{"formula": "Nd3CuSiS7", "sg": "P63, hexagonal", "xc": "DFT (r2SCAN)", "ω_LO,max [cm-1]": 567}
{"formula": "VMoO5", "sg": "P4/n, tetragonal", "xc": "PBEsol+U", "ω_LO,max [cm-1]": 1015}
{"formula": "KH3PO3F", "sg": "P21/c, monoclinic", "xc": "DFT (r2SCAN)", "ω_LO,max [cm-1]": 2927}
{"formula": "aluminogermanate sodalite Li4Al3Ge3O12I", "xc": "DFT (r2SCAN)", "ω_LO,max [cm-1]": 907}
{"formula": "Bi3GaS6", "sg": "Cmc21, orthorhombic", "xc": "r2SCAN and r2SCAN+rVV10", "ω_LO,max [cm-1]": 373}
{"formula": "Na2PdH4", "sg": "I4/mmm, tetragonal", "xc": "DFT (r2SCAN)", "ω_LO,max [cm-1]": 1679}
{"formula": "BaSrF4", "sg": "I41/amd", "xc": "DFT (r2SCAN)", "ω_LO,max [cm-1]": 363}
{"formula": "Cs3PdH5", "sg": "P4/mbm, tetragonal", "xc": "DFT (r2SCAN)", "ω_LO,max [cm-1]": 1559}